First-principles data

Within r2SCAN+rVV10, UO2At (Cmcm) is found to have a volume of 23.7 Å³ per atom.
Within r2SCAN+rVV10, K(H2S)(SH) (Cmc2_1) is found to have an energy above hull of 28 meV/atom, a cohesive energy of 2.87 eV/atom and a density of 1.75 g/cm³.